* monoclinic AlCeSrS4 (P21/m): r2SCAN unit cell volume (Z = 2) 342.7 Å³, volume per atom 24.48 Å³
* rhombohedral Sn5Pt2 (R-3m): HISS+SOC unit cell volume (hexagonal axes) 487.2 Å³, number of formula units Z 3